Calculated properties

formula & symmetry & theory & remark & result \\
\hline
BiVO₄ & P2₁/m & PBE & - & magnetic moment per formula unit 0.00 μB \\
Na₂Zr₅Se₈ & C2/m & r2SCAN & - & total magnetic moment 0.00 μB per formula unit \\
Y₃FeNi₈ & R3̄m & r2SCAN & - & magnetic moment 4.27 μB per formula unit \\
Fe₁₇O₁₈ & P1̄ & r²SCAN+U & - & magnetic moment per formula unit 0.00 μB \\
Ti₂Pt₆B & Fm3̄m & r2SCAN & another spin order may be lower & total magnetic moment per formula unit 2.82 μB \\
Fe₄IrPdGe₂ & P4̄m2 & PBEsol & another spin order may be lower & total magnetic moment 9.25 μB per formula unit \\
CrVO₄ & Cmmm & PBEsol & - & magnetic moment 3.00 μB/formula unit \\
BaEr₂NiO₅ & Immm & r2SCAN & other calculations of this phase find no net moment & net magnetic moment 8.00 μB/formula unit \\
CuCrZrSe4 & Cm & r²SCAN+rVV10 & - & net moment 0.00 μB/formula unit \\
Mn₂Ga₅ & P4/mbm & HSE06 & - & total magnetic moment 5.99 μB per formula unit \\
Sr₃SnO & P6₃/mmc & r2SCAN & - & net magnetic moment 0.00 μB/formula unit \\
CeSF & P4/nmm & PBEsol & - & total magnetic moment 0.91 μB/formula unit \\